Computed values

## Mg14NiCoO16 (space group Pmmm)
r2SCAN+U results
Co rms displacement from equilibrium along a, ⟨u_a²⟩^(1/2), at 298 K: 0.059 Å
u_rms(Co) along b at 298 K: 0.059 Å
rms displacement of Co along c at 298 K: 0.060 Å
O rms displacement from equilibrium along a, ⟨u_a²⟩^(1/2), at 298 K: 0.063 Å
u_rms(O) along b at 298 K: 0.063 Å
rms displacement of O along c at 298 K: 0.063 Å

## Ti3Pt4Bi2Sb2 (space group I-42m)
r2SCAN results
rms displacement of Ti along c at 298 K: 0.073 Å
rms displacement of Ti perpendicular to c at 298 K: 0.072 Å
rms displacement of Pt along c at 298 K: 0.073 Å
rms displacement of Pt perpendicular to c at 298 K: 0.073 Å
rms displacement of Bi along c at 298 K: 0.069 Å
rms displacement of Bi perpendicular to c at 298 K: 0.081 Å

## Cu2P7 (space group C2/m)
r2SCAN results
Cu rms displacement from equilibrium along a, ⟨u_a²⟩^(1/2), at 298 K: 0.094 Å
u_rms(Cu) along b at 298 K: 0.084 Å
rms displacement of Cu along c at 298 K: 0.095 Å
P rms displacement from equilibrium along a, ⟨u_a²⟩^(1/2), at 298 K: 0.078 Å
u_rms(P) along b at 298 K: 0.079 Å
rms displacement of P along c at 298 K: 0.077 Å